Computed values

[PBEsol] Ba4SbTe2I (space group I4/mmm): hole effective mass mh* harmonically averaged over directions = 0.322 m_0, Voigt–Reuss–Hill shear modulus = 15.98 GPa, polycrystalline Young's modulus (Hill) = 40.36 GPa, C11 = 74.43 GPa, C12 = 7.21 GPa
[LDA] LiO2Cl (space group Cmcm) (remark: doubtful: it relaxed to a cell whose proportions differ from the given one's by over 8%): hole effective mass mh* harmonically averaged over directions = 7.180 m_0, Voigt–Reuss–Hill shear modulus = 18.92 GPa, polycrystalline Young's modulus (Hill) = 49.73 GPa, Poisson's ratio (Hill) = 0.314, aggregate compressional wave velocity VP = 5.204 km s⁻¹, polycrystalline shear wave velocity = 2.708 km s⁻¹
[LDA] tungsten sulfide tetrachloride (space group P-1) (remark: doubtful): hole effective mass mh* harmonically averaged over directions = 2.352 m_0
[GLLB-SC] tungsten(VI) chloride (space group R-3) (remark: doubtful): hole effective mass mh* harmonically averaged over directions = 5.033 m_0
[LDA] CsZnInCl6 (space group P312) (remark: doubtful): hole effective mass mh* harmonically averaged over directions = 2.965 m_0
[PBEsol] magnesium germanium nitride (space group I-42d): hole effective mass mh* harmonically averaged over directions = 0.535 m_0, Voigt–Reuss–Hill shear modulus = 78.79 GPa, polycrystalline Young's modulus (Hill) = 202.3 GPa, C11 = 244.2 GPa, C12 = 100.4 GPa
[r2SCAN] Be2SeS (space group Imma): hole effective mass mh* harmonically averaged over directions = 0.545 m_0
[r2SCAN] Al3InO4 (space group Amm2): hole effective mass mh* harmonically averaged over directions = 0.985 m_0, max. Γ phonon freq. (computed cell) = 725.0 cm-1